Simulation summary

When beryllium dihydroxide [#19] is calculated with r2SCAN+rVV10, the density is 1.97 g cm⁻³, the decomposition energy (negative if stable) is -3 meV per atom and the cohesive energy is 4.70 eV atom⁻¹. In experiments on it, the density is 1924 kg/m³ (behoite, β, 298 K) and the cohesive energy is 517.98 kcal/mol (single crystal, atomization enthalpy at 298.15 K). We ran r2SCAN+rVV10 on BaHgGeTe4 [#82] and found that its density is 6.06 g cm⁻³ and its cohesive energy is 3.11 eV atom⁻¹. We ran r2SCAN+U+rVV10 on NaVBr3 [#161] and found that its density is 4.03 g cm⁻³. We ran r2SCAN meta-GGA on thallium calcium bromide [#62] and found that its density is 4.77 g cm⁻³, its decomposition energy (negative if stable) is 10 meV per atom and its cohesive energy is 3.43 eV atom⁻¹. We ran DFT (PBE) on UPtGa2 [#63] and found that its density is 12.72 g cm⁻³, its decomposition energy (negative if stable) is 36 meV per atom, its cohesive energy is 4.78 eV atom⁻¹ and its density of states at the Fermi level is 1.30 per eV per atom. We ran r2SCAN meta-GGA on LaAl [Cmcm] and found that its density is 5.18 g cm⁻³, its decomposition energy (negative if stable) is -20 meV per atom, its cohesive energy is 4.23 eV atom⁻¹ and its density of states at the Fermi level is 0.35 per eV per atom. In experiments on it, the density is 5.145 g/cm³ (X-ray density). When Lu2ScO4Br [Cmcm] is calculated with DFT (PBE), the density is 7.11 g cm⁻³, the decomposition energy (negative if stable) is 22 meV per atom and the cohesive energy is 6.55 eV atom⁻¹. When Y4Se3 [#221] is calculated with r2SCAN meta-GGA, the density is 5.34 g cm⁻³, the cohesive energy is 5.09 eV atom⁻¹ and the density of states at the Fermi level is 0.48 per eV per atom. When CaNi5 [#191] is calculated with r2SCAN meta-GGA, the density is 6.91 g cm⁻³, the decomposition energy (negative if stable) is 1 meV per atom, the cohesive energy is 4.29 eV atom⁻¹ and the density of states at the Fermi level is 0.87 per eV per atom. Experimentally, it has a density of 6.61 g/cm³ (CaCu5 type, calculated from lattice parameters). When (BrCl)(Cl2)(ICl3) [#1] is calculated with rev-vdW-DF2, the density is 2.94 g cm⁻³. When MnCrO4 [I41md] is calculated with r2SCAN+U, the density is 5.05 g cm⁻³ and the density of states at the Fermi level is 0.11 per eV per atom. When titanium monosulphide [#194] is calculated with DFT (PBE), the density is 4.47 g cm⁻³, the decomposition energy (negative if stable) is 49 meV per atom, the cohesive energy is 5.61 eV atom⁻¹ and the density of states at the Fermi level is 0.70 per eV per atom. When TiS (P63/mmc) is measured, the density is 4.46 g/cm³.